First-principles data

* CoCr₃P₆Te₂O₂₄ in P1: r2SCAN+U slope of ln(magnetic moment) vs. ln(volume) 0.07, bulk modulus 56.8 GPa
* La₃As₂Se in Immm: GGA-PBEsol wavenumber of the lowest-lying optical phonon at the Brillouin zone centre (negative if imaginary) 85.35 1/cm
* MoAl₅ contact on GaN(000-1): r2SCAN meta-GGA areal energy density of the interface -0.71 J/m^2
* La3SbO3 in C2/m, Cl on O's site, site 4i at 0.06 0 0.2: HSE06 hybrid DFT (+1/0) charge transition level above the VBM 0.58 eV, (+1/0) charge transition level below the CBM 0.72 eV
* indium selenide InSe₃ in P1: HSE06 hybrid DFT theoretical energy gap 1.45 eV
* I-42d CuAlSe2(110) on P-4m2 AlGaAs2(100) [zincblende (110)]: HSE06 hybrid DFT (remark: not checked against measurements) valence-band offset (CuAlSe₂ minus AlGaAs₂) -0.48 eV, conduction-band offset (CuAlSe₂ minus AlGaAs₂) 0.06 eV
* Hf₄GeP in P4/mcc: r2SCAN meta-GGA n(Hf 5d) per atom summed over filled states 3.1, occupied Hf 5d band center relative to the Fermi level -2.10 eV, n(Ge 4s) per atom summed over filled states 1.2, occupied Ge 4s band center relative to the Fermi level -9.44 eV, n(Ge 4p) per atom summed over filled states 3.0, occupied Ge 4p band center relative to the Fermi level -3.57 eV
* indium hafnium sulfide In₂HfS₃ in P2₁/m: r2SCAN with spin–orbit coupling (remark: The undoped crystal's own electrons and holes change the coefficient by 10 μV/K or more up to 10¹⁹ per cm³ at 300 K, up to 10²⁰ at 600 K and up to 10²⁰ at 900 K, and the second set's often at heavier doping and lower temperature too. Those values, of which some even have their sign reversed, hang on the gap, and on giving electrons and holes the same relaxation time. r2SCAN usually makes a gap too narrow. HSE06 gives these bands a gap of 0.11 eV) intrinsic electrical conductivity divided by the relaxation time at 300 K 1.4 ×10¹⁸ per Ω m s, intrinsic electrical conductivity divided by the relaxation time at 600 K 4.7 ×10¹⁸ per Ω m s, intrinsic electrical conductivity divided by the relaxation time at 900 K 8.7 ×10¹⁸ per Ω m s
* ordered TiTaGe₀.₅Si₀.₅ in P4mm: DFT-LDA (remark: doubtful: it includes the strain energy of another functional's geometry) formation energy -0.56 eV per atom
* Co₂MnGe(110)/GaP(110) Schottky contact: r2SCAN+rVV10 with HSE06 band edges (remark: this method failed a lab check: a barrier's change between two metals on one substrate) Schottky barrier Φ_n 0.76 eV, Schottky barrier Φ_p 1.45 eV
* NiAl(110) in contact with AlN(10−10): r2SCAN+rVV10 interfacial separation 2.15 Å
* kesterite Cu₂ZnGeTe₄, Zn antisite on the Cu site, site 2a at 0 0 0, in the growth that favours it most: r2SCAN+rVV10 with HSE06 band edges (remark: further charges may be stable) defect formation energy with E_F halfway between the VBM and CBM 0.41 eV
* Nd-Zn-Sn compound NdZnSn in P6₃/mmc, (10-10) surface, top layer half a plane of Nd, then ZnSn: r2SCAN meta-GGA isotropic surface stress f (tensile positive) 0.9 N/m
* Sr2ScMoO6 in P-1: HSE06 hybrid DFT theoretical energy gap 1.30 eV
* rubidium gold iodide Rb₃AuI₂ in Immm: LAK (remark: doubtful) electron band mass 0.76 mₑ
* tri-alpha-PbO2-type ZnTa₂O₆, Ta vacancy, site 4c at 0 0.78 0.25: HSE06 hybrid DFT (+3/+2) charge transition level above the VBM 1.18 eV, (+3/+2) charge transition level below the CBM 3.47 eV, (0/-5) charge transition level above the VBM 1.72 eV, (0/-5) charge transition level below the CBM 2.93 eV